Calculated properties

formula	space group	case	theory	result
CdRhTe	F-43m, #216	-	SOGGA	elastic tensor component C44 18.03 GPa; isotropic Poisson ratio (VRH) 0.412; polycrystalline longitudinal sound velocity 3.949 km/s; polycrystalline transverse sound velocity 1.529 km/s; θ_D^el 188.0 K
Sr2Pt6BC	P4mm, #99	1 + 1 superlattice	PET-OMAD-S (machine-learned potential)	elastic tensor component C44 45.78 GPa; isotropic Poisson ratio (VRH) 0.349; polycrystalline longitudinal sound velocity 4.091 km/s; polycrystalline transverse sound velocity 1.971 km/s; θ_D^el 261.7 K
In6BAs7	R3m	-	MACE-MPA-0 (machine-learned potential)	elastic tensor component C44 16.00 GPa; isotropic Poisson ratio (VRH) 0.345; hardness (Vickers, empirical estimate) 2.883 GPa; polycrystalline longitudinal sound velocity 3.915 km/s; polycrystalline transverse sound velocity 1.903 km/s; θ_D^el 210.8 K
Y2HfAs3	P-3m1, #164	-	PET-OMAD-S (machine-learned potential)	elastic tensor component C44 83.50 GPa; isotropic Poisson ratio (VRH) 0.252; polycrystalline longitudinal sound velocity 4.846 km/s; polycrystalline transverse sound velocity 2.792 km/s; θ_D^el 329.8 K
Ba3Ga2O6	I4/mmm	-	SevenNet-0 (machine-learned potential)	elastic tensor component C44 43.22 GPa; isotropic Poisson ratio (VRH) 0.309; polycrystalline longitudinal sound velocity 5.046 km/s; polycrystalline transverse sound velocity 2.651 km/s; θ_D^el 349.4 K
YHBrI	P63mc, #186	-	MACE-MPA-0+D3(BJ) (machine-learned potential)	elastic tensor component C44 6.09 GPa; isotropic Poisson ratio (VRH) 0.194
NaBrF6	R-3m, #166	-	LDA	elastic tensor component C44 -117.7 GPa
CaAuCuSi2	I-4m2, #119	-	MACE-MPA-0 (machine-learned potential)	elastic tensor component C44 46.12 GPa; isotropic Poisson ratio (VRH) 0.308; polycrystalline longitudinal sound velocity 4.694 km/s; polycrystalline transverse sound velocity 2.471 km/s; θ_D^el 314.6 K